First-principles data

K₃Tl₃PbO₈ (R-3m, rhombohedral) by r²SCAN → zz component of the Pb electric-field-gradient tensor in its principal axis system 11.6 ×10²¹ V/m², quadrupole asymmetry parameter for lead 0.00
MgFe₂PaO₆ (R3, rhombohedral) by r²SCAN+U → conduction-band effective mass parallel to the ab plane 5.5 m0, me* along c 8.8 m0
CaIrO₃F (Pbcn, orthorhombic) by r²SCAN → volume per atom 12.3 Å³/atom
InSe monolayer on an Ir(111) electrode by r²SCAN+rVV10 → work per unit area to rigidly separate the interface 0.896 J/m², monolayer–substrate separation 2.437 Å, work function Φ of the contact 5.644 eV, vacuum level shift on adding the 2D layer -0.977 eV
zirconium phosphate tungstate (Pbcn, orthorhombic), hydrogen interstitial defect (Hᵢ) by DD-RSH-CAM → trap level Et − Ev (+/−) 5.81 eV, trap depth Ec − Et (+/−) 1.77 eV
InSbSe₃ (Cmc2₁, orthorhombic) by r²SCAN + spin-orbit coupling (remark: The undoped crystal's own electrons and holes change the coefficient by 10 μV/K or more up to 10¹⁸ per cm³ at 600 K and up to 10¹⁹ at 900 K, and the second set's often at heavier doping and lower temperature too. Those values, of which some even have their sign reversed, hang on the gap, and on giving electrons and holes the same relaxation time. r2SCAN usually makes a gap too narrow. HSE06 gives these bands a gap of 0.58 eV) → intrinsic Scc(600 K) -10 uV/K, intrinsic Scc(900 K) -34 uV/K
BaGa₂Ge₂O₈ (P2₁/c, monoclinic), antimony replacing germanium (Sb_Ge), site 4e at 0.44 0.7 0.07 by r²SCAN with HSE06 band edges → ZPL energy for hole capture by the 0 charge state 3.54 eV, reorganization energy for hole capture by the q = 0 defect 1.75 eV, average vibrational quantum for hole capture by a center of charge 0 52 meV, lower limit of the Huang-Rhys parameter for hole capture at q = 0 33.7, vertical emission energy for radiative hole capture by the 0 state 1.79 eV
V₅Mn₄Rh (P4/mmm, tetragonal) by r²SCAN (remark: metallic, and in good metals electrons carry most of the heat) → Pugh's ratio B/G 1.35, speed of longitudinal sound waves 5.50 km s⁻¹, transverse sound velocity 3.35 km s⁻¹, average speed of sound 3.70 km s⁻¹, θ_Debye 464 K, minimum lattice thermal conductivity 1.2 W m⁻¹ K⁻¹
Te2S3 (P1) by r²SCAN+rVV10 → calculated density 3.92 g/cm^3, decomposition energy ΔEd (compound minus competing phases) 24 meV/atom, cohesive energy 2.82 eV atom⁻¹
CsTlTiO₃ (Cmcm, orthorhombic) by HSE → theoretical Eg 4.04 eV
YBiTe₃ (R3m, rhombohedral) by r²SCAN+rVV10 → average self-force constant of Y 103 N/m, average self-force constant of Bi 80 N/m, average self-force constant of Te 77 N/m
SrInP (P3m1, trigonal) by r²SCAN+rVV10 → ΔE(VB1–VB2) 1.48 eV
Ca₃Mg₉Pd₂ (Immm, orthorhombic) by r²SCAN → absorptive part of the interband relative permittivity at 0.5 eV 108, absorptive part of the interband relative permittivity at 0.75 eV 50, absorptive part of the interband relative permittivity at 1 eV 28, absorptive part of the interband relative permittivity at 1.25 eV 18, absorptive part of the interband relative permittivity at 1.5 eV 12, absorptive part of the interband relative permittivity at 2 eV 6.2
stannic selenide (I4/mcm, tetragonal) by SevenNet-l3i5 (machine-learned potential) (remark: doubtful: it includes the strain energy of another functional's geometry) → formation enthalpy -0.21 eV atom⁻¹; vs measured: SnSe2 (P-3m1): formation enthalpy -124.7 kJ/mol (298 K)
Gd(SO4)F (Pnma) by r²SCAN → number of 5d electrons per gadolinium atom in filled states 1.1, Gd 5d-band center vs. VBM (occupied states) -3.61 eV, number of 4f electrons per gadolinium atom in filled states 7.1, Gd 4f-band center vs. VBM (occupied states) -2.04 eV, number of 3p electrons per sulfur atom in filled states 1.2, S 3p-band center vs. VBM (occupied states) -6.04 eV
melt-quenched amorphous aluminum silicon oxynitride (Al₀.₆₅Si₀.₃₅O₀.₈₉₁N₀.₅₂₃) by r²SCAN+rVV10 (remark: a learned potential made the glass) → average Z*(Al) 2.77 e, average Z*(N) -2.24 e, average Z*(O) -1.94 e, average Z*(Si) 3.13 e